Computed values

- SrPdAg4 (P-6m2, hexagonal): PET-OMAD-S (machine-learned potential) unit cell volume (Z = 1) 120.7 Å³
- Rb2PdAsP (P2_1/m, monoclinic): PET-MAD-S 1.6 (machine-learned potential) unit cell volume (10 atoms) 298.1 Å³, volume per atom 29.81 Å³
- SnGeO3 (P-31m): DFT-LDA unit cell volume (Z = 2) 128.2 Å³, volume per atom 12.82 Å³
- CaScGa2 (Amm2, orthorhombic): r2SCAN meta-GGA unit cell volume 182.5 Å³, number of atoms in the cell 8, volume per atom 22.81 Å³
- Al4GeSb2Te (I-42m, tetragonal): DFT (PBEsol) unit cell volume (Z = 2) 446.1 Å³
- SrZr2NbN5 (Pnma, orthorhombic): r2SCAN meta-GGA unit cell volume 474.8 Å³, number of atoms in the cell 36
- scheelite-type CaMoO4 (I41/a): PET-OMat-S (machine-learned potential) unit cell volume 322.6 Å³, number of formula units Z 4
- AgAu2PS4 (I-42m, tetragonal): r2SCAN meta-GGA unit cell volume (Z = 2) 339.7 Å³
- LiZnPtSn (F-43m): PET-OMAD-S (machine-learned potential) unit cell volume 248.6 Å³, number of atoms in the cell 16, volume per atom 15.54 Å³
- V6SnPb (Pm-3): SevenNet-0 (machine-learned potential) unit cell volume (8 atoms) 124.3 Å³
- CdHgZn2S4 (Cm, monoclinic): Stillinger-Weber (force field) unit cell volume 355.9 Å³, number of formula units Z 2
- AlB2-type TiB2 (P6/mmm): rSCAN unit cell volume (Z = 1) 25.50 Å³
- Cs4Cu3Ag (Pmm2, orthorhombic): MACE-MPA-0 (machine-learned potential) unit cell volume (Z = 1) 338.5 Å³, volume per atom 42.31 Å³
- La2Rh6SnB (R-3m, rhombohedral): r2SCAN meta-GGA unit cell volume (hexagonal axes) 555.0 Å³, number of atoms in the cell 30, volume per atom 18.50 Å³
- Li2ZnCdAs2 (P-4m2, tetragonal): r2SCAN meta-GGA unit cell volume (6 atoms) 113.3 Å³
- BePO3F (P3m1): r2SCAN meta-GGA unit cell volume (18 atoms) 302.0 Å³, volume per atom 16.78 Å³
- MnPtCo6 (P4/mmm, tetragonal): PET-OMat-S (machine-learned potential) (remark: not the ground state) unit cell volume 94.04 Å³, number of formula units Z 1
- GeSi2 (Imma): GFN1-xTB (tight binding) unit cell volume (Z = 4) 272.4 Å³
- MgIr2Sn2 (P-3m1, trigonal): r2SCAN meta-GGA unit cell volume 94.00 Å³, number of formula units Z 1, volume per atom 18.80 Å³
- SrCu2GeS4 (I-42m, tetragonal): r2SCAN meta-GGA unit cell volume 326.0 Å³, number of atoms in the cell 16
- TiNb2Co6Ga3 (Immm): r2SCAN meta-GGA unit cell volume (Z = 2) 305.5 Å³
- Ba12Sr3In (P4/mmm, tetragonal): r2SCAN meta-GGA unit cell volume 952.6 Å³, number of atoms in the cell 16, volume per atom 59.54 Å³
- SrNbS3 (Pm-3m, cubic): r2SCAN meta-GGA unit cell volume (Z = 1) 113.2 Å³, volume per atom 22.64 Å³
- La4Au3Li (Pmm2): r2SCAN meta-GGA unit cell volume 224.4 Å³, number of atoms in the cell 8